Task: estimate the r2SCAN-L result for KNiF2Cl2 (P4/mmm).
Answer: formation energy -1.64 eV/atom

Task: estimate the r2SCAN result for ScNi₂Zn₃ (P6/mmm).
Answer: Zn–Zn nearest-neighbor distance 2.46 angstrom, closest Ni–Zn contact distance 2.47 angstrom and closest Sc–Ni contact distance 2.84 angstrom